Calculated properties

AuBa₂Ge (P2₁/m) / DFT-r2SCAN / formation energy -0.68 eV per atom
AuGeN (P6₃mc) / DFT-r2SCAN / formation energy 0.00 eV per atom
Ga₃Cr₂Si (P4/mmm) / DFT-r2SCAN / formation energy -0.04 eV per atom
AlCoFe₁₈Mo₄Lu₁₂ (P3̄m1) / DFT-r2SCAN / formation energy -0.06 eV per atom
Mn₈Ca₇Si₁₇O₄₈ (P1) / r2SCAN+U / formation energy -2.97 eV per atom
Fe₁₄Y₂B (P4₂/mnm) / B3LYP / formation energy -0.09 eV per atom
ZnMg₂N₂ (I4/mmm) / DFT-r2SCAN / formation energy -0.61 eV per atom
IrY₄Ge₈ (Pmm2) / DFT-r2SCAN / formation energy -0.68 eV per atom
LaCe3Y2N6 (C2/m) / DFT-r2SCAN / formation energy -1.74 eV per atom
VMoWSi3C6 (P3m1), 1 + 1 superlattice / DFT-r2SCAN / formation energy 0.10 eV per atom
Am (P63/mmc) / DFT-r2SCAN / formation energy 0.00 eV per atom
LaCa₂C₂ (R3̄m) / r2SCAN+rVV10 / formation energy 0.29 eV per atom
Ta₂LaCsO₇ (Pmc2₁) / DFT-HSE06 / formation energy -3.06 eV per atom
NbCaP₂ (R3̄m) / DFT-r2SCAN / formation energy -1.09 eV per atom
Ir₄NiCoSi₄ (P3̄m1), 1/1 SL / r2SCAN+rVV10 / formation energy -0.58 eV per atom
Nowotny–Juza CdLiP / DFT-r2SCAN / formation energy -0.57 eV per atom
Al₁₂AgMg₁₆ (Cm) / DFT-r2SCAN / formation energy -0.03 eV per atom
MgCo₅P₈O₂₈ (P1̄) / r2SCAN+U / formation energy -2.07 eV per atom
RhSO₄F (P1̄) / DFT-r2SCAN / formation energy -1.33 eV per atom
Rh₅Tb₂P₂ (P4/mmm) / DFT-r2SCAN / formation energy -1.09 eV per atom
Zn₂Rh₃Mo (P4/mmm) / DFT (LDA) (remark: doubtful: it includes the strain energy of another functional's geometry) / formation energy -0.33 eV per atom
ZnNi₃ (P4/mmm) / DFT-HSE06 / formation energy -0.11 eV per atom
Am₂ZnRaO₅ (I4/mcm) / DFT-r2SCAN / formation energy -2.71 eV per atom
Ga0.208Al1.792O3 (C2/m), random alloy / DFT-r2SCAN / formation energy -3.16 eV per atom
Bi₃La₁₀Sb₃ (P6̄2m) / r2SCAN+rVV10 / formation energy -1.10 eV per atom
Cu₂Ge₂As₃P (C2) / DFT-r2SCAN / formation energy -0.04 eV per atom
Pb₇CdTe₈ (R3m) / BEEF-vdW (remark: doubtful: it includes the strain energy of another functional's geometry) / formation energy -0.28 eV per atom
BeCaPH (P3m1) / r2SCAN+D3(BJ) (remark: doubtful: it includes the strain energy of another functional's geometry) / formation energy -0.92 eV per atom
Au₂Sr₂Ge₃ (Cmcm) / DFT-r2SCAN / formation energy -0.59 eV per atom
Na₂Ag₂GeSn (P6̄m2) / DFT-PBEsol / formation energy -0.05 eV per atom
Cu₅As (Cmmm) / DFT-r2SCAN / formation energy 0.03 eV per atom
tin selenide (I4mm) / r2SCAN+rVV10 / formation energy -0.44 eV per atom [lab value: SnSe (SOL-B): formation enthalpy = -22.6 kcal/mol (298 K)]